Simulation summary

Within r2SCAN, Ti$_{2}$Si$_{5}$ in No. 59 is found to have an average volume per atom of 14 Å³/atom.